DFT results

- cubic NiCr3 (#223), substitutional Pt impurity at the Ni site (Pt_Ni), substituted fraction x = 1/8: optB88-vdW near-Fermi-level density of states (DOS, window half-width ≈ 0.4 eV) 1.400 states/eV per atom
- Ni6Fe4CoPt (P1): BEEF-vdW near-Fermi-level density of states (DOS, window half-width ≈ 0.4 eV) 0.981 states/eV per atom, spin polarization near E_F -62.12 %, largest atomic spin magnetic moment 2.764 Bohr magnetons
- monoclinic Ta3NbC2 (#12): TPSS near-Fermi-level density of states (DOS, window half-width ≈ 0.4 eV) 0.312 states/eV per atom
- FeCoPt2 (Cmmm), Ni substituting for Fe, 1 in 8: r²SCAN near-Fermi-level density of states (DOS, window half-width ≈ 0.4 eV) 0.639 states/eV per atom, spin polarization near E_F -55.81 %, total magnetization of the cell 46.27 Bohr magnetons, largest atomic spin magnetic moment 3.393 Bohr magnetons
- orthorhombic CrMnTi4 (#65), SL with (m, n) = (1, 1): r²SCAN near-Fermi-level density of states (DOS, window half-width ≈ 0.4 eV) 1.392 states/eV per atom
- orthorhombic SnMnAgSe4 (#74): AM05 near-Fermi-level density of states (DOS, window half-width ≈ 0.4 eV) 0.381 states/eV per atom, spin polarization near E_F -14.33 %, largest atomic spin magnetic moment 2.916 Bohr magnetons
- orthorhombic PtRu6Ta5 (#71): r²SCAN near-Fermi-level density of states (DOS, window half-width ≈ 0.4 eV) 0.540 states/eV per atom
- tetragonal Al11Ti5 (#99), +2.4% strain applied along the [110] axis: SCAN near-Fermi-level density of states (DOS, window half-width ≈ 0.4 eV) 0.447 states/eV per atom
- tetragonal CoYC (#131), substitutional B impurity at the C site (B_C), substituted fraction x = 1/8: HSE near-Fermi-level density of states (DOS, window half-width ≈ 0.4 eV) 0.211 states/eV per atom, spin polarization near E_F 16.08 %, total magnetization of the cell 13.35 Bohr magnetons, largest atomic spin magnetic moment 1.934 Bohr magnetons
- tetragonal Mo5NbTi2 (#131): optB88-vdW near-Fermi-level density of states (DOS, window half-width ≈ 0.4 eV) 0.967 states/eV per atom
- tetragonal Zn3Zr2Sc (#123): r²SCAN near-Fermi-level density of states (DOS, window half-width ≈ 0.4 eV) 0.672 states/eV per atom
- monoclinic GaAlTl4La6 (#12): r²SCAN near-Fermi-level density of states (DOS, window half-width ≈ 0.4 eV) 0.705 states/eV per atom, ω_max(Γ) of the simulation cell 189.0 cm^-1, alloy formation enthalpy from the P-3m1 parent compounds La3Tl2Ga and La3Tl2Al -0.368 meV per atom
- trigonal W2Nb (#164), neutral W vacancy (V_W) (next to 3 Nb and 5 W), 36 atoms per supercell: HSE12s near-Fermi-level density of states (DOS, window half-width ≈ 0.4 eV) 0.511 states/eV per atom
- monoclinic Sc4AsTeSeS (#10): BEEF-vdW near-Fermi-level density of states (DOS, window half-width ≈ 0.4 eV) 0.513 states/eV per atom
- V5Mo (P-3m1), Hf substituting for V (site 1 of 3), 1 in 30: r²SCAN+SOC near-Fermi-level density of states (DOS, window half-width ≈ 0.4 eV) 1.333 states/eV per atom
- orthorhombic WTaSi (#62), neutral Si vacancy (V_Si), 24 atoms per supercell: r²SCAN near-Fermi-level density of states (DOS, window half-width ≈ 0.4 eV) 0.512 states/eV per atom
- full-Heusler AlFeCo2, substitutional Cu impurity at the Fe site (Cu_Fe), 12.5% Cu doping: HSE near-Fermi-level density of states (DOS, window half-width ≈ 0.4 eV) 0.231 states/eV per atom, spin polarization near E_F 12.17 %, total magnetization of the cell 39 Bohr magnetons, largest atomic spin magnetic moment 3.171 Bohr magnetons
- Sr3Hg2Mg2P4 (P-3m1): LDA near-Fermi-level density of states (DOS, window half-width ≈ 0.4 eV) 0.322 states/eV per atom
- tetragonal Ru7Ge2Si5 (#123), substitutional Al impurity at the Si site (Al_Si) (site 2 of 3), 20% Al doping: r²SCAN near-Fermi-level density of states (DOS, window half-width ≈ 0.4 eV) 0.189 states/eV per atom
- PdGeSe4 (P-1), As substituting for Ge, 1 in 6: HSE06+D3(BJ) near-Fermi-level density of states (DOS, window half-width ≈ 0.4 eV) 0.211 states/eV per atom
- tetragonal Nb2W2GeSi7 (#99): LDA near-Fermi-level density of states (DOS, window half-width ≈ 0.4 eV) 0.251 states/eV per atom
- tetragonal Ni3Pt2CoFe2 (#99), substitutional Rh impurity at the Co site (Rh_Co), substituted fraction x = 1/4: r²SCAN near-Fermi-level density of states (DOS, window half-width ≈ 0.4 eV) 0.629 states/eV per atom, spin polarization near E_F -48.68 %, total magnetization of the cell 42.75 Bohr magnetons, largest atomic spin magnetic moment 3.237 Bohr magnetons
- Ti3TaC2 (P63/mmc), N substituting for C, 1 in 16: r²SCAN+SOC near-Fermi-level density of states (DOS, window half-width ≈ 0.4 eV) 0.587 states/eV per atom
- monoclinic Pd4NiCu2 (#12): LDA near-Fermi-level density of states (DOS, window half-width ≈ 0.4 eV) 1.309 states/eV per atom, spin polarization near E_F -22.00 %, largest atomic spin magnetic moment 0.557 Bohr magnetons
- monoclinic WZrSe4 (#8): r²SCAN+rVV10 near-Fermi-level density of states (DOS, window half-width ≈ 0.4 eV) 0.469 states/eV per atom
- CoSiGe (P4/mbm), 1 + 1 superlattice: MS2 near-Fermi-level density of states (DOS, window half-width ≈ 0.4 eV) 0.368 states/eV per atom
- monoclinic Co4V3ZrGe4 (#6): r²SCAN near-Fermi-level density of states (DOS, window half-width ≈ 0.4 eV) 0.773 states/eV per atom
- Rb2CoSe2 (Ibam), neutral Se vacancy, 30-atom cell: GGA-PBEsol (remark: not the ground state) near-Fermi-level density of states (DOS, window half-width ≈ 0.4 eV) 0.634 states/eV per atom, spin polarization near E_F -76.14 %, total magnetization of the cell 16 Bohr magnetons, largest atomic spin magnetic moment 2.143 Bohr magnetons
- Ta2BSe2, 2D form: HSE near-Fermi-level density of states (DOS, window half-width ≈ 0.4 eV) 0.265 states/eV per atom
- orthorhombic Al2ZnCu3 (#71): GGA-PBEsol near-Fermi-level density of states (DOS, window half-width ≈ 0.4 eV) 0.190 states/eV per atom, energy relative to the Imma ordering 0.062 meV per atom
- monoclinic C6H10Te6 (#5), external pressure of 6 GPa: optB88-vdW near-Fermi-level density of states (DOS, window half-width ≈ 0.4 eV) 0.169 states/eV per atom
- tetragonal Zn2Pd9V (#123), neutral vanadium vacancy (Vac_V), 48 atoms per supercell: r²SCAN near-Fermi-level density of states (DOS, window half-width ≈ 0.4 eV) 0.888 states/eV per atom